Computed values

formula	space group	theory	remark	enthalpy of mixing ΔH_mix from the Pm-3m end members Au3Cu and Hg3Cu [meV/atom]
Hg2AuCu	P4/mmm	RPA@r2SCAN	doubtful: the cell and its end members may not have kept one structure	-0.791